First-principles data

PdHfSi [Pnma] / DFT-PBE / unit cell volume (Z = 4) 196.0 Å³ / volume per atom 16.33 Å³